DFT results

- Hf4GeC2 (Cmcm): DFT-r2SCAN unit cell volume (Z = 4) 437.4 Å³